First-principles data

| Crystal | Space group | Method | Remark | Result |
|---|---|---|---|---|
| Al₃Co₂Sr | P6/mmm, #191 | MS-B86bl | - | unit cell volume 102.5 Å³; number of atoms in the cell 6; volume per atom 17.09 Å³ |
| stannite HgCu₂GeS₄ | - | r²SCAN | - | conventional cell volume (Z = 2) 318.3 Å³ |
| HfCs₂O₃ | Cmcm, #63 | HSE06 | - | unit-cell volume (Z = 4) 521.3 Å³; volume per atom 21.72 Å³ |
| K₂Cs₂OBr₂ | I4/mmm, #139 | SevenNet-l3i5 (machine-learned potential) | - | unit-cell volume 522.5 Å³; number of atoms in the cell 14; volume per atom 37.32 Å³ |
| Ga₂SSe₂ | I4₁md, #109 | PBEsol | - | unit cell volume 546.7 Å³; number of atoms in the cell 20 |
| W₂TiZrN₄ | I4̄m2, #119 | PBEsol | - | unit cell volume (16 atoms) 163.6 Å³ |
| Al₃Cu₂CoTiScLi | Pm, #6 | PET-OMat-S (machine-learned potential) | - | unit-cell volume (Z = 1) 133.4 Å³ |
| CoSb₃ skutterudite | - | PBEsol | - | conventional cell volume 725.5 Å³; number of formula units Z 8 |
| Zn₃Ba₄Ge | Pmm2, #25 | r²SCAN | - | unit-cell volume 282.7 Å³; number of atoms in the cell 8 |
| GaInN₂ | I4̄2d, #122 | r²SCAN | - | unit-cell volume 214.1 Å³; number of atoms in the cell 16 |
| Pb₃SeTe₂ | P3̄m1, #164 | BLYP | - | unit-cell volume 218.6 Å³; number of formula units Z 1 |
| Cu₄PdLa | F4̄3m, #216 | r²SCAN | - | unit cell volume (24 atoms) 368.4 Å³; volume per atom 15.35 Å³ |
| La₄S₃I | P6₃/mmc, #194 | r²SCAN | - | unit cell volume 443.0 Å³; number of atoms in the cell 16; volume per atom 27.69 Å³ |
| Ga2NAs | Pm | PBEsol | - | cell volume V (16 atoms) 264.2 Å³; volume per atom 16.51 Å³ |
| WNbSe₂Te₂ | P6̄m2, #187 | rev-vdW-DF2 | - | unit cell volume (Z = 1) 140.7 Å³ |
| TaSbV2O10 | Amm2 | PBEsol+U | - | volume of the unit cell (Z = 2) 427.1 Å³; volume per atom 15.25 Å³ |
| FeICl₅ | C2/c, #15 | r²SCAN+U+rVV10 | - | unit cell volume 841.4 Å³; number of formula units Z 4 |
| Au5Bi2Sb4 | P-3m1 | r²SCAN+D4 | - | conventional cell volume 270.9 Å³; number of atoms in the cell 11; volume per atom 24.63 Å³ |
| Ga₃InN₄ | Amm2, #38 | PET-OMat-S+D3(BJ) (machine-learned potential) | - | unit-cell volume 200.7 Å³; number of atoms in the cell 16; volume per atom 12.54 Å³ |
| Al₃Ni₂Ru₃Ti₂ | P4mm, #99 | PBEsol | - | unit cell volume (10 atoms) 131.1 Å³ |
| PtPdH₆ | R3̄, #148 | r²SCAN | - | unit-cell volume (hexagonal axes, Z = 3) 204.8 Å³ |
| HgZn₃S₂Se₂ | R3m, #160 | Stillinger-Weber (force field) | - | unit cell volume (hexagonal axes) 544.2 Å³; number of formula units Z 3 |
| CTe₂ | Ibam, #72 | LDA | - | volume of the unit cell 340.5 Å³; number of formula units Z 4 |
| Rh₅ThAs₂ | Immm, #71 | r²SCAN | - | volume of the unit cell 264.6 Å³; number of formula units Z 2 |
| Ni5PdIn2 | I4/mmm | r²SCAN | - | unit cell volume (Z = 2) 212.6 Å³; volume per atom 13.29 Å³ |
| Fe2Pd5Pt | I4/mmm | EAM (force field) | - | cell volume V (Z = 2) 222.8 Å³ |
| AlAu₂Hf | Fm3̄m, #225 | PBEsol | - | unit cell volume 278.6 Å³; number of atoms in the cell 16 |
| Ni₂CoAg | Imm2, #44 | PBEsol | - | unit cell volume 96.23 Å³; number of formula units Z 2 |
| LuOBr | R-3m | optB88-vdW | doubtful: the cell isn't fully relaxed | unit cell volume (hexagonal axes) 358.5 Å³; number of formula units Z 6 |
| Sn2S3Se | R-3m | r²SCAN | - | conventional cell volume (hexagonal axes) 884.0 Å³; number of formula units Z 6 |
| Al₂GaInO₆ | Pm, #6 | PBEsol | - | volume of the conventional unit cell 215.3 Å³; number of atoms in the cell 20 |
| Zn₃Nd₂Li₅Sb₆ | R3m, #160 | r²SCAN | - | unit cell volume (hexagonal axes) 1162 Å³; number of atoms in the cell 48 |